Calculated properties

La2RuIr3 (P63/mmc, No. 194) by r²SCAN -> formation energy relative to the convex hull 43 meV/atom, cohesive energy per atom 6.54 eV/atom, Fermi-level density of states 0.53 per eV per atom, Sommerfeld constant without mass enhancement 7.44 mJ/(mol K²), ρ 13.93 g cm⁻³, DFT+SOC formation energy -0.612 eV/atom